Computed values

Task: estimate the revPBE0 result for SrB2Se4 in Cccm, #66.
Answer: unit cell volume 656.5 Å³ and number of atoms in the cell 28

Task: estimate the vdW-DF-C09 result for Ba2SrNb3O9 in Cmmm, #65.
Answer: unit cell volume (Z = 2) 404.2 Å³

Q: What does r2SCAN give for NaCl-type VH?
A: The unit cell volume is 60.32 Å³ and the number of atoms in the cell is 8.

Task: estimate the rev-vdW-DF2 result for TaMoTe4 in P-6m2, #187.
Answer: unit cell volume (Z = 1) 156.4 Å³

Task: estimate the r2SCAN result for YPt4In4 in P4_2/nmc, #137.
Answer: unit cell volume 395.6 Å³ and number of atoms in the cell 18

Task: estimate the r2SCAN result for TaNb2Sb3 in Imm2, #44.
Answer: unit cell volume 509.3 Å³ and number of formula units Z 4

Q: What does r2SCAN give for ScIrH in Pmma?
A: The unit cell volume is 72.00 Å³ and the number of atoms in the cell is 6.

Task: estimate the PBEsol result for LuGaB4 in Cmmm.
Answer: unit cell volume 238.6 Å³, number of atoms in the cell 24 and volume per atom 9.940 Å³